formula & space group & case & theory & magnetic moment [μB/atom] \\
\hline
Cr3Ti4(PO4)6 & P-1 & - & r2SCAN+U & 0.00 \\
intermetallic Ca2Co3Au & R-3m & - & TM & 0.62 \\
MoSbF6 & R-3 & - & MGGAC & 0.38 \\
hexagonal lithium peroxide & - & - & r²SCAN & 0.00 \\
intermetallic MnAu2Sn & Fm-3m & uniaxial strain ∥ [111]: +0.75% & MS2 & 1.07 \\
intermetallic NiPtBi & P-3m1 & - & r2SCAN+rVV10 & 0.12 \\
thorium beryllium silicide ThBeSi & P6_3/mmc & - & r²SCAN & 0.00 \\
Ti2Fe & I4/mmm & (001) surface, 9.4 Å film & GGA-PBEsol & 0.03 \\
Co2Al3 & I4/mmm & - & r²SCAN & 0.00 \\
actinium iron plutonium oxide AcFePuO6 & P312 & - & r2SCAN+U & 0.78 \\
PdO2 & P-3m1 & - & r2SCAN+rVV10 & 0.00 \\
lithium scandium platinum silicide LiScPtSi & F-43m & - & r²SCAN & 0.00 \\
chromium boride Cr3B4 & Immm & - & r²SCAN & 0.00 \\
As2Te2Se & P21/c & - & r2SCAN+rVV10 & 0.00 \\
Co6OF11 & P1 & - & r2SCAN+U & 0.06 \\
LiAs3O8 & P2_1/c & - & HSEsol & 0.00 \\
BiScHf2O8 & P2 & - & r²SCAN & 0.00 \\
Sr3LaZnRuO8 & Amm2 & - & r²SCAN & 0.00 \\
LuVPO & Pmma & - & r2SCAN+D3(BJ) & 0.00 \\
cesium mercury manganese chloride Cs3HgMn2Cl9 & R-3m & - & r2SCAN+U+rVV10 & 0.00 \\
intermetallic RhPd3In4 & P4/mmm & - & r²SCAN & 0.00 \\
rubidium hypophosphite & Pnma & - & r2SCAN+rVV10 & 0.00 \\
rubidium potassium zinc fluoride Rb2KZnF6 & I4/m & - & r²SCAN & 0.10 \\
manganese scandium sulfide MnSc2S4 & Imma & - & r²SCAN & 0.00 \\